Simulation summary

DFT (r2SCAN) gives Pd8Ga2Al (Immm) a Vzz(Ga) of 1.34 ×10²¹ V/m², a ηQ(Ga) of 0.16, a Ga NQCC (absolute value) of 5.55 MHz, a highest pure quadrupole resonance frequency of gallium of 2.79 MHz, a Vzz(Al) of 0.76 ×10²¹ V/m² and a ηQ(Al) of 0.34. r2SCAN+rVV10 predicts that RbAuHfTe3 (No. 11) has a Vzz(Rb) of -2.09 ×10²¹ V/m², a ηQ(Rb) of 0.28, a Rb NQCC (absolute value) of 6.75 MHz, a highest pure quadrupole resonance frequency of rubidium of 3.42 MHz and a Vzz(Hf) of -11.6 ×10²¹ V/m². DFT (r2SCAN) predicts that T2-MgAl2C2 (P-3m1) has a Vzz(Mg) of -0.30 ×10²¹ V/m², a ηQ(Mg) of 0.00, a Mg NQCC (absolute value) of 1.46 MHz, a highest pure quadrupole resonance frequency of magnesium of 0.439 MHz, a Vzz(Al) of 2.51 ×10²¹ V/m² and a ηQ(Al) of 0.00. r2SCAN+U gives Ag2Ni2SbO6 (C2/m) a Vzz(Sb) of -11.3 ×10²¹ V/m², a ηQ(Sb) of 0.56, a Sb NQCC (absolute value) of 149 MHz and a highest pure quadrupole resonance frequency of antimony of 42.4 MHz.